Task: estimate the DFT (r2SCAN) result for Ir2O5 (space group C2/c).
Answer: total spin moment 0.00 μB/formula unit

Q: What does DFT (r2SCAN) give for MnFeB2 (space group Pmn21, orthorhombic)?
A: The total spin moment is 4.18 μB/formula unit.

Task: estimate the r2SCAN+rVV10 result for Ta2Ga5Al (space group I-4m2).
Answer: total spin moment 0.00 μB/formula unit

Q: What does DFT (r2SCAN) give for CsLaO2 (space group R3m)?
A: The total spin moment is 0.00 μB/formula unit.

Q: What does DFT (r2SCAN) give for Ni2GeSi (space group P21/m, monoclinic)?
A: The total spin moment is 0.00 μB/formula unit.

Q: What does r2SCAN+rVV10 give for Rh3Te2 (space group Cmcm, orthorhombic)?
A: The total spin moment is 0.00 μB/formula unit.

Q: What does PBEsol+SOC give for tetragonal Heusler FeRh2Sn?
A: The total spin moment is 3.82 μB/formula unit.

Q: What does DFT (r2SCAN) give for In4AlN5 (space group P3m1)?
A: The total spin moment is 0.00 μB/formula unit.

Task: estimate the DFT-PBEsol result for Mn2CuSn (space group Ama2, orthorhombic) (remark: another spin order may be lower).
Answer: total spin moment 4.34 μB/formula unit

Task: estimate the DFT (r2SCAN) result for BaNiOsO6 (space group P312) (remark: the magnetic order is undecided).
Answer: total spin moment 2.00 μB/formula unit

Q: What does DFT (r2SCAN) give for K5Eu2Si4O13F (space group P21/m)?
A: The total spin moment is 12.0 μB/formula unit.

Q: What does DFT (r2SCAN) give for Tl4SiO4 (space group I-4)?
A: The total spin moment is 0.00 μB/formula unit.